Calculated properties

- rhombohedral Mn3Co3Si2 (R3m): r²SCAN elastic stiffness constant C11 343 GPa, elastic stiffness constant C12 96.2 GPa, elastic stiffness constant C13 62.2 GPa, elastic stiffness constant C33 370 GPa, elastic stiffness constant C44 95.9 GPa, elastic stiffness constant C14 -33.4 GPa
- monoclinic LiPtCl4 (C2/c): r2SCAN+rVV10 shifted to the HSE06 gap calculated absorption threshold measured from the band-gap energy 0.03 eV, energy at which direct absorption first reaches 10 per micrometre 2.12 eV, maximum theoretical PV efficiency for a 0.5-micrometer-thick absorber (direct absorption only) 13.1 %
- BaP3 (C2/m): HSE06 calculated VBM–CBM gap 0.49 eV
- tetragonal CoRh2Ir9 (P4/mmm): r²SCAN K_0 342 GPa
- hexagonal Zr2InN (P63/mmc), interstitial Ne: r²SCAN E_bind (single Ne interstitial) -4.03 eV, ΔV on adding one Ne atom 13.7 Å3, difference in total cell magnetic moment (with minus without one interstitial Ne atom) 0.00 Bohr magnetons
- BaCu2TiS4 (I222): r²SCAN pressure coefficient of the band gap dE_g/dP -69.0 meV/GPa, calculated band-gap deformation potential dE_g/d ln V 2.33 eV, calculated volume deformation potential of the minimum direct band gap 2.33 eV, bulk modulus −V(∂P/∂V) 33.8 GPa
- cubic Dy3SnC (Pm-3m): r²SCAN imaginary part of the interband dielectric function at 0.5 eV 0.04, imaginary part of the interband dielectric function at 0.75 eV 2.0, imaginary part of the interband dielectric function at 1 eV 8.5, imaginary part of the interband dielectric function at 1.25 eV 17, imaginary part of the interband dielectric function at 1.5 eV 18, imaginary part of the interband dielectric function at 2 eV 19
- C14H32B2CoO18 (P-1): r2SCAN+rVV10 VB1–VB2 splitting in the spin channel of the VBM 0.12 eV, magnitude of the VBM offset between spin channels 0.93 eV
- rhombohedral Ag3Zn2Al6 (R-3m): r²SCAN electric field gradient V_zz at Zn -3.36 ×10²¹ V/m², Zn quadrupolar asymmetry parameter η_Q 0.00, size of the Zn NMR quadrupolar coupling C_Q 9.93 MHz, highest nuclear quadrupole resonance frequency of zinc 2.98 MHz
- cubic TiV3N4 (Pm-3m): r²SCAN imaginary part of the interband dielectric function at 0.5 eV 37, imaginary part of the interband dielectric function at 0.75 eV 16, imaginary part of the interband dielectric function at 1 eV 22, imaginary part of the interband dielectric function at 1.25 eV 24, imaginary part of the interband dielectric function at 1.5 eV 32, imaginary part of the interband dielectric function at 2 eV 21
- monoclinic LaBiH2I4 (C2/m): HSE06+D3(BJ) electron band mass 0.52 m0
- BaSi7P10 (P1): PBEsol E_form -0.31 eV/atom
- rhombohedral Ti2Cr2CN3 (R-3m), (11-20) surface plane, film thickness 4.4 Å: TASK (remark: doubtful) E_vac − E_F 3.84 eV
- rhombohedral Cd2Zn2S3Te (R3m), under biaxial strain of -1% in the (0001) plane: SG4 minimum optical phonon frequency ω_min at the Γ point (imaginary modes negative) 19.90 1/cm
- hexagonal Y2Ag2Te (P-6m2), same cell size and shape as Y2Cu2Te: MACE-MPA-0 (machine-learned potential) (remark: without LO-TO splitting) highest-frequency Γ mode without LO–TO splitting 295 1/cm
- monoclinic La2S3 (C2/m), (010) surface plane, film thickness 12.6 Å: HSE06 surface energy σ 0.39 J/m²
- KAlTe2 (I4/mcm), at 600 K: r2SCAN+rVV10 median heat-carrier MFP 6.4 nm, median speed of heat-carrying phonons 1.8 km/s, median relaxation time of heat-carrying phonons 4.0 ps
- triclinic C17H11NO (P-1): r2SCAN+rVV10 electron band mass 3.20 m0
- tetragonal NdPt2Si2 (P4/nmm): r²SCAN CIELAB lightness 71, CIELAB a* 0.00, colour coordinate b* 8, chroma (C*_ab) 8
- tetragonal TiNb4 (I4/m): r2SCAN+SOC calculated VBM–CBM gap 0.00 eV
- Ba4As3 (I-43d): r2SCAN+rVV10 K_0 35 GPa
- SrPd4O8 (R-3m), at 300 K: r²SCAN phonon frequency at 50% of cumulative κ_lat (grain size 100 nm) 107 1/cm, phonon frequency at 90% of cumulative κ_lat (grain size 100 nm) 277 1/cm
- Y2NpN4 (Pbam): r²SCAN hole effective mass along the b axis 4.4 m0, hole effective mass along the a axis 4.6 m0
- Sc4AsSe3 (Pm-3m): r²SCAN resistivity ρ at 300 K 30.5 μΩ·cm